{"compound": "Ba2Ag2O2Se", "space_group": "Immm", "method": "OFR2", "cell volume V [Å³]": 294.9, "number of formula units Z": 2, "volume per atom [Å³]": 21.07}
{"compound": "TiMoN2", "space_group": "P-6m2", "method": "PET-OMAD-S (machine-learned potential)", "cell volume [Å³]": 38.40, "number of atoms in the cell": 4}
{"compound": "orthorhombic Sr-Ca-Pt-Cd compound SrCaPt2Cd", "space_group": "#44", "method": "r²SCAN+SOC", "unit-cell volume [Å³]": 235.4, "number of atoms in the cell": 10}
{"compound": "cubic Ru-Au-Zn compound RuAuZn2", "space_group": "#225", "method": "r²SCAN", "unit-cell volume (16 atoms) [Å³]": 226.5}
{"compound": "Ti2Pd3Ag", "space_group": "P4mm", "method": "BEEF-vdW", "unit-cell volume (6 atoms) [Å³]": 97.55, "volume per atom [Å³]": 16.26}
{"compound": "Sc2O3", "space_group": "R3m", "method": "GGA-PBEsol", "unit cell volume (hexagonal axes) [Å³]": 182.0, "number of formula units Z": 3, "volume per atom [Å³]": 12.13}
{"compound": "Al2S2Se", "space_group": "Cc", "method": "PBEsol+D3(BJ)", "unit cell volume [Å³]": 428.3, "number of formula units Z": 4}
{"compound": "hexagonal TaP (tantalum phosphide)", "space_group": "#187", "method": "GGA-PBE", "cell volume (Z = 1) [Å³]": 31.69}